Calculated properties

| Compound | Symmetry | Method | Result |
|---|---|---|---|
| Lu2MoO6 | C2/c | r2SCAN | average atomic basin volume of lutetium from Bader analysis 11.6 Å3; average atomic basin volume of molybdenum from Bader analysis 9.3 Å3; average atomic basin volume of oxygen from Bader analysis 12.9 Å3 |
| monoclinic Th2CoNi | P21/m | r2SCAN | average atomic basin volume of thorium from Bader analysis 23.6 Å3; average atomic basin volume of cobalt from Bader analysis 18.6 Å3; average atomic basin volume of nickel from Bader analysis 18.7 Å3 |
| TlAtO3 | R3m | r2SCAN | average atomic basin volume of thallium from Bader analysis 27.0 Å3; average atomic basin volume of astatine from Bader analysis 15.4 Å3; average atomic basin volume of oxygen from Bader analysis 15.0 Å3 |
| monoclinic Pd3Bi2As2 | P21/c | r2SCAN | average atomic basin volume of palladium from Bader analysis 18.6 Å3; average atomic basin volume of bismuth from Bader analysis 26.2 Å3; average atomic basin volume of arsenic from Bader analysis 21.4 Å3 |
| tetragonal Hf2MnIr | P4/mmm | r2SCAN | average atomic basin volume of hafnium from Bader analysis 13.2 Å3; average atomic basin volume of manganese from Bader analysis 16.6 Å3; average atomic basin volume of iridium from Bader analysis 22.6 Å3 |
| tetragonal Sr2MgZn3Si4 | P-4m2 | r2SCAN | average atomic basin volume of strontium from Bader analysis 18.5 Å3; average atomic basin volume of magnesium from Bader analysis 6.3 Å3; average atomic basin volume of zinc from Bader analysis 17.1 Å3; average atomic basin volume of silicon from Bader analysis 26.0 Å3 |
| monoclinic MgAgAu4 | C2/m | r2SCAN | average atomic basin volume of magnesium from Bader analysis 5.7 Å3; average atomic basin volume of silver from Bader analysis 16.5 Å3; average atomic basin volume of gold from Bader analysis 20.5 Å3 |
| cubic Ca2MnH6 | Fm-3m | r2SCAN | average atomic basin volume of calcium from Bader analysis 12.9 Å3; average atomic basin volume of manganese from Bader analysis 11.3 Å3; average atomic basin volume of hydrogen from Bader analysis 8.6 Å3 |
| orthorhombic Ba3Mg3In8 | Immm | r2SCAN | average atomic basin volume of barium from Bader analysis 28.9 Å3; average atomic basin volume of magnesium from Bader analysis 14.7 Å3; average atomic basin volume of indium from Bader analysis 34.9 Å3 |
| CrMn3Ga2C2 | P3m1 | r2SCAN | average atomic basin volume of chromium from Bader analysis 9.5 Å3; average atomic basin volume of manganese from Bader analysis 9.9 Å3; average atomic basin volume of gallium from Bader analysis 16.5 Å3; average atomic basin volume of carbon from Bader analysis 9.6 Å3 |
| orthorhombic NiIrO4 | Cmmm | r2SCAN+U | average atomic basin volume of nickel from Bader analysis 8.2 Å3; average atomic basin volume of iridium from Bader analysis 10.9 Å3; average atomic basin volume of oxygen from Bader analysis 10.8 Å3 |
| hexagonal Sc6Hf2Zr | P-6m2 | r2SCAN | average atomic basin volume of scandium from Bader analysis 19.2 Å3; average atomic basin volume of hafnium from Bader analysis 33.6 Å3; average atomic basin volume of zirconium from Bader analysis 33.8 Å3 |
| SrLaNiRuO6 | Pc | r2SCAN+U | average atomic basin volume of strontium from Bader analysis 15.3 Å3; average atomic basin volume of lanthanum from Bader analysis 17.5 Å3; average atomic basin volume of nickel from Bader analysis 8.4 Å3; average atomic basin volume of ruthenium from Bader analysis 9.6 Å3; average atomic basin volume of oxygen from Bader analysis 11.8 Å3 |
| tetragonal NiPdP | P4/nmm | r2SCAN | average atomic basin volume of nickel from Bader analysis 9.8 Å3; average atomic basin volume of palladium from Bader analysis 15.3 Å3; average atomic basin volume of phosphorus from Bader analysis 13.4 Å3 |
| trigonal Ta4W5 | P-3m1 | r2SCAN | average atomic basin volume of tantalum from Bader analysis 14.7 Å3; average atomic basin volume of tungsten from Bader analysis 18.3 Å3 |
| orthorhombic Y4Pd3Au | Pmm2 | r2SCAN | average atomic basin volume of yttrium from Bader analysis 16.2 Å3; average atomic basin volume of palladium from Bader analysis 28.7 Å3; average atomic basin volume of gold from Bader analysis 30.8 Å3 |